Computed values

Compound & Space group & Method & Heat of formation [eV atom⁻¹] \\
\hline
CuLa$_{2}$NZn & No. 123 & r²SCAN & -0.6 \\
Na$_{2}$S$_{3}$ScSeY & No. 160 & r²SCAN & -2.0 \\
Al$_{3}$CrFeMnSi$_{3}$ & No. 12 & r²SCAN & -0.3 \\
Al$_{11}$Y & No. 141 & r²SCAN & -0.1 \\
I$_{6}$SrTe & No. 148 & r²SCAN & -0.8 \\
MgHgTe2 & R3m & r²SCAN & -0.6 \\
Cl$_{8}$CsMoRb$_{2}$ & No. 10 & r²SCAN+U+rVV10 & -1.6 \\
Cs$_{2}$Rb$_{2}$SeTe & No. 74 & GGA-PBEsol & -1.0 \\
AlN$_{2}$STi$_{4}$ & No. 187 & r²SCAN & -1.5 \\
PSc$_{3}$Te$_{2}$ & No. 15 & r²SCAN & -1.5 \\
Ge$_{3}$MgS$_{2}$Se$_{2}$ & No. 166 & HSE & -0.5 \\
BaF$_{6}$PbPd & No. 41 & r²SCAN & -2.7 \\